Computed values

We ran DFT-r2SCAN on Ca₃Pt₃Zn (space group Cmcm) and found that its cell volume per atom is 21.7 Å³/atom.
When KAuS₃ (space group C2/c) is calculated with DFT-r2SCAN (remark: without LO-TO splitting), the highest Γ-point phonon frequency is 429 1/cm.
When TaNbC₂ (space group R3̄m) (spin-orbit: if heavy) is calculated with Eliashberg theory (on r2SCAN's linear response, with PBEsol's spin-orbit correction), the superconducting T_c within the isotropic approximation to Eliashberg theory is 12.8 K, the anisotropic Eliashberg Tc with the r2SCAN functional (incl. SOC correction, if any) is 13.2 K, the electron-phonon interaction constant λ is 0.93, the r2SCAN logarithmically averaged phonon energy ħω_log, with the spin-orbit coupling correction if any is 22.9 meV, the linear specific heat coefficient γ_el (r2SCAN, incl. any SOC correction) is 5.80 mJ/(mol K²) and the intrinsic London penetration depth from r²SCAN, with any correction for spin-orbit coupling is 38 nm.
When Mg₄Ni (space group I4/m) is calculated with DFT-r2SCAN, the shear modulus is 32.0 GPa, the E is 79.3 GPa, the Poisson coefficient is 0.24, the crystal density is 2.79 g cm⁻³, the incompressibility K is 50.2 GPa and the universal anisotropy index A^U is 3.5.
When PbHfS3 (space group Pnma) is calculated with r2SCAN with spin–orbit coupling, the intrinsic σ/τ along the a axis at 900 K is 0.00052 ×10¹⁸ per Ω m s, the b-axis electrical conductivity per relaxation time σ/τ of the undoped material at 900 K is 0.00074 ×10¹⁸ per Ω m s and the c-axis electrical conductivity per relaxation time σ/τ of the undoped material at 900 K is 5.5e-05 ×10¹⁸ per Ω m s.
We ran r2SCAN+rVV10 on KGaSe₂ (space group C2/c) and found that its net magnetic moment μ is 0.00 μB per atom.
We ran r2SCAN+rVV10 on CsNbS4 (space group C2/c) and found that its cesium electric field gradient (V_zz) is -3.41 ×10²¹ V/m², its EFG asymmetry (Cs) is 0.51, its absolute value of eQV_zz/h at the cesium nucleus is 0.283 MHz, its highest NQR transition frequency for Cs is 0.059 MHz, its niobium electric field gradient (V_zz) is -3.79 ×10²¹ V/m² and its EFG asymmetry (Nb) is 0.82.
We ran DFT-HSE06 on Mg on the Y site (Mg_Y) in chernovite-(Y) (YAsO₄) (remark: further charges may be stable) and found that its (-/0) defect level above the top of the valence band is 0.87 eV and its (-/0) defect level below the bottom of the conduction band is 5.24 eV.